First-principles data

CuC32N8F16 (P-1) by r2SCAN (remark: the magnetic order is undecided) => magnetization M 0.02 Bohr magnetons per atom
BeMnSi2O6 (C2/c) by r2SCAN+U => magnetization M 0.00 Bohr magnetons per atom
Mg2Mn2S3Se (Cm), +3% uniaxial strain along [001] by TASK => magnetization M 0.00 Bohr magnetons per atom
BiMn2O5 (Pbam) by HSE06+D3 (remark: in its own antiferromagnetic order) => magnetization M 0.00 Bohr magnetons per atom